Simulation summary

r2SCAN meta-GGA run on Sb2O3F3 (R32) finished: lowest principal plasma energy = 3.26 eV, median-to-maximum ratio of the plasma frequencies along the three principal axes = 0.86, flat-surface absorptance averaged over the solar spectrum = 50 %, plasmonic figure of merit −ε′/ε″ at 555 nm = 0.00, reflectance at 555 nm = 3 %
DFT-LDA run on W2Ni (I4/mcm) (remark: doubtful: it includes the strain energy of another functional's geometry) finished: E_f = 0.1 eV atom⁻¹
r2SCAN+rVV10 run on Pd4Cu3H3 (I4mm) finished: ρ = 10.26 g/cm3, signed distance to the hull of all other phases (positive above) = 26 meV atom⁻¹, energy of cohesion = 3.80 eV atom⁻¹, density of states at the Fermi energy = 0.22 per eV per atom
r2SCAN+rVV10 run on La8Sn3Bi3 (C2) finished: G = 26.7 GPa, Young's modulus E = 68.5 GPa, Poisson's ratio = 0.28, ρ = 7.35 g/cm3, bulk modulus B = 52.3 GPa, universal anisotropy index (5G_V/GR + KV/KR − 6) = 0.18
r2SCAN+U run on NaCr2OF5 (Pmc21), (011)-oriented surface (remark: may be polar) finished: E_surf = 0.9 J/m²
r2SCAN with HSE06 band edges run on La2Ag2O2TeSe (P4mm), Sr incorporated on the Ag sublattice (Sr_Ag), in the growth that favours it most (remark: further charges may be stable) finished: formation energy for EF in the middle of the band gap = 2.59 eV
r2SCAN+U run on CrVO4-type vanadium(III) orthophosphate (Cmcm) finished: r.m.s. amplitude of vibration of oxygen parallel to the a axis at 298 K = 0.077 Å, rms displacement u_rms of O along [010] at T = 298 K = 0.074 Å, √⟨u_c²⟩ of O at 298 K = 0.077 Å
r2SCAN+rVV10 run on V2WSe4S2 (P3m1) finished: E_hull = 29 meV atom⁻¹, energy of cohesion = 4.76 eV atom⁻¹, ρ = 6.08 g/cm3, E_form (SOC) = -0.839 eV atom⁻¹
r2SCAN meta-GGA run on Ca2YCu9 (R-3m) finished: average Bader charge of Ca = 1.29 e, average Bader charge of Y = 1.72 e, average Bader charge of Cu = -0.48 e
HSEsol run on ordered In0.5Al1.5NAs (Cm) finished: V/N = 16 Å³ per atom
r2SCAN with HSE06 band edges run on LaY7O12 (C2/c), Y vacancy, site 4e at 0 0.72 0.25 (remark: further charges may be stable) finished: ZPL energy for electron capture by the -2 charge state = 3.75 eV, relaxation energy for electron capture in charge state -2 = 1.21 eV, mean phonon energy ħω for electron capture at q = -2 = 46 meV, Huang–Rhys factor (lower bound) for electron capture in the -2 charge state = 26.2, classical CC-diagram barrier to nonradiative electron trapping by a defect of charge -2 = 1.33 eV, emission peak energy for radiative electron capture in charge state -2 = 2.54 eV
r2SCAN meta-GGA run on SrPdIn2 (Cmcm), neutral Sr vacancy defect (v_Sr), Sr-rich finished: formation energy before relaxation = 2.61 eV, net moment change = 0.0 μB